- orthorhombic Ag1 Au1 N1 Sr4 (space group Cmcm): r2SCAN meta-GGA plasma frequency ωp 2.63 eV, vF,rms 4.29 ×10⁵ m/s, ρ0 × λ 33.1 ×10⁻¹⁶ Ω m², minimum plasma energy ħω_p 2.31 eV, maximum Drude plasma frequency 2.83 eV, resistivity × MFP along the best axis 31.0 ×10⁻¹⁶ Ω m²
- marcasite LiO₂ (space group Pnnm): r2SCAN shifted to the HSE06 gap computed onset energy in excess of the band gap Eg 0.23 eV, E_onset (direct absorption, α = 10/μm) 2.55 eV, α_direct at λ = 589 nm 0.00 per μm, theoretical maximum power conversion efficiency of a 0.5 μm thick solar cell from direct absorption 11.9 %
- orthorhombic In2 La3 Pd3 Sn1 (space group Amm2): r2SCAN meta-GGA nearest-neighbour Pd–Sn distance 2.81 angstrom, nearest-neighbour Pd–In distance 2.84 angstrom, nearest-neighbour La–Pd distance 3.13 angstrom
- SbTeSe (space group C2/m), at 300 K: r2SCAN+rVV10 third-order anharmonic force in classically sampled thermal configurations as a percent of the harmonic force 20, percent of heat-carrying phonon scattering due to four-phonon processes 12, coherences' conductivity κC as a percentage of total lattice thermal conductivity 10
- monoclinic C₁₈H₁₀I₂N₂ (space group P2₁/c): SCAN hole effective mass mh* harmonically averaged over directions 2.448 m0
- tetragonal B1 K1 O8 S2 (space group P4/ncc): HSE06 hybrid DFT high-frequency relative permittivity 2.33, optical index n 1.53, double refraction 0.025, electronic zero-frequency reflectivity R(0) 0.043, electronic polarizability 11.0 Å³ per formula unit
- monoclinic Ag1 Au1 Se2 (space group P2₁/c): r2SCAN meta-GGA C46 3.1 GPa
- orthorhombic Nb2 Pd1 Sn1 (space group Immm): r2SCAN meta-GGA average Nb Bader charge 0.64 e, average Pd Bader charge -1.08 e, average Sn Bader charge -0.19 e